First-principles data

Task: estimate the r2SCAN+rVV10 with HSE06 band edges result for orthorhombic LaFeO3(100) on top of cubic CsH(110).
Answer: VBO (LaFeO3 relative to CsH) -0.263 eV and CBO (LaFeO3 relative to CsH) 0.173 eV